Calculated properties

- cubic KCl(100)/rhombohedral IrF3(10-11) junction: r2SCAN+rVV10 work of separation 0.879 J m⁻², shortest interfacial contact distance 2.26 Å, interfacial dipole energy -1.64 eV
- (110)-oriented chalcopyrite Ga0.5Al0.5As surface, 18.0 Å thick: WC CBM depth below vacuum 4.25 eV
- TaMoReS6 in Cm: HSE06+D3 average interlayer distance d 6.289 Å
- rock-salt CaSe in Fm-3m: DFT (r2SCAN) K_0 52 GPa [expt.: bulk modulus = 52 GPa (298 K, isothermal)]
- Y2Mo4O15 in P2_1/c, CB electrons: HSE06 + SOC Seebeck coefficient at 300 K and a carrier concentration of 1e+18 cm⁻³ -614 μV K⁻¹, Seebeck coefficient at 300 K and a carrier concentration of 1e+19 cm⁻³ -416 μV K⁻¹, Seebeck coefficient at 300 K and a carrier concentration of 1e+20 cm⁻³ -224 μV K⁻¹
- Ag2HgSiS3Se in Cm: hybrid DFT (HSE06) calculated minimum direct band gap 1.521 eV, hole effective mass (harmonic mean over directions) 0.923 m0
- V3SCl7 in Cm: r2SCAN+U+rVV10 m_e* (17° from [101]) 9.2 m0, electron effective mass along b 38 m0
- Sr5Ti2N6 in C2/c, Nb-on-Ti substitution (Nb_Ti): DD-RSH-CAM (remark: further charges may be stable) (+/0) defect level above the top of the valence band 2.61 eV, (+/0) defect level below the bottom of the conduction band 0.47 eV
- La2YIn3 in P4/mmm: DFT (r2SCAN) CIE 1976 lightness 82, CIELAB a* -2, b* coordinate in CIELAB colour space 0.00, CIELAB chroma C* 2
- FeRuRh2 in P4/mmm: r2SCAN + SOC magnetic anisotropy constant K -1.88 MJ/m³, magnetocrystalline anisotropy (MCA) -0.63 meV per magnetic atom
- SrMnO(BO3) in Pnma: r2SCAN+U Curie temperature T_C 18 K, T_ord (mean field) 90 K, Θ_CW 90 K, magnon band width 25 meV, spin-wave stiffness 5.5 meV Å², A_ex 0.11 pJ/m
- Cu2Zn2O3 in R-3m: DFT (r2SCAN) mass density 5.59 g/cm3, signed distance to the hull of all other phases (positive above) 181 meV atom⁻¹, E_coh 3.72 eV atom⁻¹